Calculated properties

formula	symmetry	system	theory	remark	result
monticellite (CaMgSiO4)	Pnma	-	r2SCAN meta-GGA	-	average Bader volume per Ca atom 12.0 Å3; average Bader volume per Mg atom 4.8 Å3; average Bader volume per Si atom 2.9 Å3; average Bader volume per O atom 16.3 Å3
Be4CdTe5	I-4m2	-	PET-OMat-S+D3(BJ) (machine-learned potential)	-	cell volume per atom 24.0 Å³ per atom
Nb14IrPt	Cmmm	-	r2SCAN meta-GGA	-	density of electronic states at ε_F 0.83 per eV per atom
Nb3V	Fm-3m	-	r2SCAN meta-GGA	-	Nb 4d orbital occupancy per atom 4.3; mean energy of the filled niobium 4d states measured from the Fermi level -1.77 eV; V 3d orbital occupancy per atom 3.8; mean energy of the filled vanadium 3d states measured from the Fermi level -1.42 eV
K4ZnP2	R-3m	-	r²SCAN+rVV10	-	pressure derivative of the band gap 129 meV/GPa; calculated ∂E_g/∂(ln V) -2.51 eV; calculated V(∂E_g^dir/∂V) -2.73 eV; bulk modulus (K) 19.4 GPa
B1 CdS	-	Er dopant on a Cd site, sublattice concentration 1/16	OFR2	doubtful	total spin magnetic moment of the cell 2.279 Bohr magnetons; largest atomic spin magnetic moment 2.477 Bohr magnetons
VNi3(001) deposited on HfO2(001) (Pbca)	-	-	r²SCAN+rVV10	-	minimum interfacial distance 1.87 Å; interfacial dipole energy -0.15 eV
amorphous Si54Sr31Ti8Ta7 oxide	-	-	HSE06 hybrid DFT	a learned potential made the glass	calculated band gap (tail states included) 4.772 eV
kalistrontite (K2Sr(SO4)2)	-	-	r2SCAN meta-GGA	-	magnitude of the Sr quadrupole coupling constant 59.8 MHz; highest ν_NQR(Sr) 9.97 MHz; electric field gradient (EFG) V_zz at sulfur nuclei -0.35 ×10²¹ V/m²; asymmetry parameter of the electric field gradient at S 0.00; magnitude of the S quadrupole coupling constant 0.580 MHz; highest ν_NQR(S) 0.290 MHz
amorphous Si0.7Al0.3O1.85 on GaN	-	-	r²SCAN with hybrid band edges	a learned potential made the glass; this method failed a lab check: barrier for electrons	electron barrier height 3.995 eV
AgIn5Se8(001)/cubic GeTe(100) heterointerface	-	-	r²SCAN+rVV10 with HSE06 band edges	-	barrier height for holes going from AgIn5Se8 to GeTe -1.46 eV; barrier height for electrons going from GeTe to AgIn5Se8 -0.562 eV
CaRh2SiP	I4mm	-	r2SCAN meta-GGA	-	rigidity modulus 80.8 GPa; Young's modulus (Y) 202 GPa; transverse contraction ratio 0.25; theoretical density 6.30 g/cm^3; bulk modulus (K) 136 GPa; universal anisotropy index A^U 0.23